Computed values

## orthorhombic nickel platinum sulfide Ni₂PtS₄ (No. 74)
r²SCAN results
convex hull distance ΔE_hull: 17 meV atom⁻¹
cohesive energy Ec: 4.30 eV atom⁻¹
DOS at EF: 0.34 per eV per atom
unrenormalised electronic heat capacity coefficient: 5.60 mJ/(mol K²)
mass density: 6.47 g/cm3
spin-orbit-corrected formation energy per atom: -0.474 eV atom⁻¹

## tetragonal Ba₂AuTe₂F₂ (No. 115)
r²SCAN+rVV10 results
convex hull distance ΔE_hull: 57 meV atom⁻¹
cohesive energy Ec: 4.54 eV atom⁻¹
DOS at EF: 0.42 per eV per atom
unrenormalised electronic heat capacity coefficient: 7.00 mJ/(mol K²)
mass density: 6.95 g/cm3
spin-orbit-corrected formation energy per atom: -2.401 eV atom⁻¹

## Ni6CuGa3 (P21/m)
r²SCAN results
convex hull distance ΔE_hull: 53 meV atom⁻¹
cohesive energy Ec: 4.28 eV atom⁻¹
DOS at EF: 0.52 per eV per atom
unrenormalised electronic heat capacity coefficient: 12.3 mJ/(mol K²)
mass density: 9.13 g/cm3

## tetragonal intermetallic La₂MgGa₇ (No. 115)
r²SCAN results
convex hull distance ΔE_hull: 21 meV atom⁻¹
cohesive energy Ec: 3.50 eV atom⁻¹
DOS at EF: 0.48 per eV per atom
unrenormalised electronic heat capacity coefficient: 11.4 mJ/(mol K²)
mass density: 6.31 g/cm3

## orthorhombic niobium silicide Nb₅Si (No. 65)
r²SCAN results
convex hull distance ΔE_hull: 115 meV atom⁻¹
cohesive energy Ec: 6.35 eV atom⁻¹
DOS at EF: 0.72 per eV per atom
unrenormalised electronic heat capacity coefficient: 10.20 mJ/(mol K²)
mass density: 7.92 g/cm3

## orthorhombic intermetallic Ag₃Ga (No. 59)
r²SCAN results
convex hull distance ΔE_hull: 24 meV atom⁻¹
cohesive energy Ec: 2.85 eV atom⁻¹
DOS at EF: 0.31 per eV per atom
unrenormalised electronic heat capacity coefficient: 2.96 mJ/(mol K²)
mass density: 9.66 g/cm3

## monoclinic intermetallic Au₄SnBi₅ (No. 12)
r²SCAN+rVV10 results
convex hull distance ΔE_hull: 77 meV atom⁻¹
cohesive energy Ec: 3.10 eV atom⁻¹
DOS at EF: 0.35 per eV per atom
unrenormalised electronic heat capacity coefficient: 8.1 mJ/(mol K²)
mass density: 11.96 g/cm3
spin-orbit-corrected formation energy per atom: 0.062 eV atom⁻¹

## Ca2Au2Bi (Cmmm)
r²SCAN+rVV10 results
convex hull distance ΔE_hull: 0.0 meV atom⁻¹
cohesive energy Ec: 3.76 eV atom⁻¹
DOS at EF: 0.24 per eV per atom
unrenormalised electronic heat capacity coefficient: 2.85 mJ/(mol K²)
mass density: 9.14 g/cm3
spin-orbit-corrected formation energy per atom: -0.827 eV atom⁻¹